Simulation summary

* PtCaSi (No. 62): r2SCAN solar absorption efficiency of a flat surface 41 %, Q_LSP (−ε′/ε″) at 350 nm 0.03, R(350 nm) 39 %, luminous transmittance in daylight (10 nm film) 45 %, ΔR between polarizations at 350 nm 12 points, plasma frequency anisotropy ω_p,mid/ω_p,max along the principal axes 0.80
* BaTh2Sb4Te2 (I4/mmm): r²SCAN+rVV10 solar absorption efficiency of a flat surface 51 %, Q_LSP (−ε′/ε″) at 633 nm 0.00, R(633 nm) 38 %
* RhSb (No. 62): r²SCAN+rVV10 solar absorption efficiency of a flat surface 50 %, Q_LSP (−ε′/ε″) at 633 nm 0.00, R(633 nm) 52 %, luminous transmittance in daylight (10 nm film) 24 %, ΔR between polarizations at 633 nm 16 points, avg. imaginary dielectric constant from band-to-band transitions (800–2500 nm) 20.1
* Li2Sb (No. 190): r2SCAN solar absorption efficiency of a flat surface 62 %, Q_LSP (−ε′/ε″) at 555 nm 0.00, R(555 nm) 41 %, ΔR between polarizations at 555 nm 41 points, plasma frequency anisotropy ω_p,mid/ω_p,max along the principal axes 0.11
* Lu2SnC (P63/mmc): r2SCAN solar absorption efficiency of a flat surface 47 %, Q_LSP (−ε′/ε″) at 800 nm 0.00, R(800 nm) 55 %, luminous transmittance in daylight (10 nm film) 36 %, ΔR between polarizations at 800 nm 17 points, plasma frequency anisotropy ω_p,mid/ω_p,max along the principal axes 1